Calculated properties

Q: What does r2SCAN+rVV10 give for Sb6SnTe10 (No. 166)?
A: The nearest neighbours (Sb–Te) is 3.00 Å and the nearest neighbours (Sn–Te) is 3.13 Å.

Q: What does r2SCAN+rVV10 give for yttrium oxide bromide (YOBr) (No. 129)?
A: The formation energy is -3.27 eV/atom.

Q: What does r2SCAN+rVV10 give for Ba2CuHfSe5 (No. 36)?
A: The states at the Fermi level per eV per atom of its element (Ba 5d) is 0.052, the states at the Fermi level per eV per atom of its element (Cu 3d) is 0.83, the states at the Fermi level per eV per atom of its element (Hf 5d) is 0.11 and the states at the Fermi level per eV per atom of its element (Se 4p) is 0.51.

Q: What does DFT-r2SCAN give for Ca2YMgS4 (P2/m)?
A: The nearest neighbours (Mg–S) is 2.68 Å, the nearest neighbours (Y–S) is 2.75 Å and the nearest neighbours (Ca–S) is 2.78 Å.

Q: What does DFT-r2SCAN give for CaEu2O6Ta (No. 14)?
A: The electrons per atom (filled shells, Eu 5d) is 1.0, the band centre from the Fermi level (filled shells, Eu 5d) is -4.42 eV, the electrons per atom (filled shells, Eu 4f) is 6.4, the band centre from the Fermi level (filled shells, Eu 4f) is -0.70 eV, the electrons per atom (filled shells, Ta 5d) is 2.3 and the band centre from the Fermi level (filled shells, Ta 5d) is -5.48 eV.

Task: estimate the DFT-r2SCAN result for walstromite (BaCa2O9Si3).
Answer: bulk over shear modulus 1.95, longitudinal sound speed 6.26 km/s, transverse sound speed 3.45 km/s, mean sound speed 3.84 km/s, Debye temperature 483 K and minimum lattice thermal conductivity 1.3 W/(m K)

In the lab, Rb2CrO4 (Pnma) shows a density of 3.518 g/cm³ (298 K).
Q: What does DFT-r2SCAN give for dirubidium chromate (Rb2CrO4) (No. 62)?
A: The energy above hull is 0.0 meV/atom, the cohesive energy is 4.48 eV/atom and the density is 3.68 g/cm³.

Task: estimate the DFT-r2SCAN result for Y6Pd2Au (Immm).
Answer: unscreened plasma energy of free electrons 1.39 eV, least unscreened plasma energy over polarisations 1.26 eV, lowest plasmon 11.46 eV, plasmonic quality −ε1/ε2 at 633 nm 0.23, sunlight absorbed by an opaque piece 42 % and daylight through a 10 nm film 28 %